Calculated properties

crystal, symmetry, functional, remark, result
rhombohedral germanium triphosphide, "R3̄m, rhombohedral", r²SCAN, -, cell volume (hexagonal axes) 436.3 Å³; number of atoms in the cell 24; volume per atom 18.18 Å³
orthorhombic B₄CoU, "Pbam, orthorhombic", r²SCAN, -, cell volume 231.4 Å³; number of formula units Z 4
hexagonal AsCaLi, "P6̄m2, hexagonal", PBEsol, -, conventional cell volume 62.92 Å³; number of atoms in the cell 3
tetragonal AgBr₅ClCs₂Ge, "I4mm, tetragonal", HSE06, -, unit-cell volume 642.5 Å³; number of formula units Z 2
rhombohedral CaHgMg₂S₄, "R3m, rhombohedral", SevenNet-l3i5 (machine-learned potential), -, unit cell volume (hexagonal axes) 488.3 Å³; number of atoms in the cell 24
Au4Ge, I4/m, HISS+SOC, -, cell volume 173.7 Å³; number of formula units Z 2
orthorhombic CuGaO₆Sn₂, "Pmm2, orthorhombic", MACE-MPA-0 (machine-learned potential), -, unit cell volume (Z = 1) 123.8 Å³; volume per atom 12.38 Å³
Sc4Pt3Al16, P4/mmm, r²SCAN, -, cell volume V (23 atoms) 397.9 Å³
monoclinic Ni₃Pd₇, "C2/m, monoclinic", MACE-MPA-0 (machine-learned potential), -, volume of the conventional unit cell (Z = 2) 283.5 Å³; volume per atom 14.17 Å³
C15 CaAl2, Fd-3m, r²SCAN, -, volume of the conventional unit cell (24 atoms) 510.5 Å³
rhombohedral CaSe₂Tl₂, "R3̄m, rhombohedral", r2SCAN+rVV10, -, "cell volume V (hexagonal axes, Z = 3) 445.9 Å³"
rhombohedral STeW, "R3m, rhombohedral", LDA, -, "volume of the unit cell (hexagonal axes, Z = 3) 182.2 Å³"
tetragonal Au₂IrRu, "I4̄m2, tetragonal", SevenNet-0 (machine-learned potential), -, unit-cell volume (Z = 2) 128.2 Å³
rutile tungsten dioxide, -, PBE, -, volume of the conventional unit cell 67.38 Å³; number of atoms in the cell 6; volume per atom 11.23 Å³
orthorhombic AuGeLaZn₂, "Fmm2, orthorhombic", HSE06, -, cell volume 408.8 Å³; number of formula units Z 4; volume per atom 20.44 Å³
hexagonal CP₂Ti₆, "P6̄2m, hexagonal", r²SCAN, -, cell volume V 121.8 Å³; number of formula units Z 1; volume per atom 13.53 Å³
In3SbP2, I-4m2, PET-OMat-S (machine-learned potential), -, cell volume V 355.2 Å³; number of formula units Z 2; volume per atom 29.60 Å³
YZrN2, I41/amd, r²SCAN, -, volume of the unit cell (Z = 4) 210.7 Å³
orthorhombic ClGaS, "Pmn2₁, orthorhombic", HSE06+D3, -, unit cell volume 139.0 Å³; number of formula units Z 2; volume per atom 23.17 Å³
orthorhombic Nb₆O₁₆Pb, "Amm2, orthorhombic", r²SCAN, -, volume of the conventional unit cell 597.9 Å³; number of formula units Z 2; volume per atom 13.00 Å³
monoclinic As₂Bi₂Nb₃Ta, "Cm, monoclinic", PBEsol, -, volume of the unit cell (16 atoms) 315.2 Å³; volume per atom 19.70 Å³
cubic AcGaO₃, "Pm3̄m, cubic", r²SCAN, -, volume of the conventional unit cell (5 atoms) 61.35 Å³; volume per atom 12.27 Å³
orthorhombic B₆NSb₅, "Pmm2, orthorhombic", PET-OMat-S (machine-learned potential), -, unit cell volume 194.1 Å³; number of atoms in the cell 12
monoclinic FeOP, "P2₁/c, monoclinic", PBEsol, -, unit cell volume 125.1 Å³; number of atoms in the cell 12
monoclinic EuPS₃, "P2₁/c, monoclinic", r²SCAN, -, unit-cell volume (20 atoms) 467.6 Å³
trigonal Ag₅Co₃PdSn₃, "P3m1, trigonal", MACE-MPA-0 (machine-learned potential), -, unit cell volume (12 atoms) 203.5 Å³
Ti2W2Au2C3, P-3m1, r²SCAN, -, unit cell volume (9 atoms) 112.6 Å³; volume per atom 12.51 Å³
rhombohedral CSi₃, "R3̄, rhombohedral", PET-OMAD-S (machine-learned potential), "doubtful: the cells may differ in a second way, such as a distortion that only some of them made, so their differences needn't come from the stated change", volume of the unit cell (hexagonal axes) 319.5 Å³; number of atoms in the cell 24; volume per atom 13.31 Å³
orthorhombic lanthanum yttrium oxide, "Imma, orthorhombic", HSE06, -, cell volume 307.2 Å³; number of atoms in the cell 20; volume per atom 15.36 Å³
triclinic C₄₁Si₃₉, "P1, triclinic", r²SCAN, -, cell volume 816.8 Å³; number of formula units Z 1; volume per atom 10.21 Å³
cubic lithium superoxide, "Pa3̄, cubic", PET-MAD-S 1.6 (machine-learned potential), -, conventional cell volume (Z = 4) 109.3 Å³
hexagonal CaGaGe, "P6₃/mmc, hexagonal", r²SCAN, -, cell volume V 265.6 Å³; number of formula units Z 4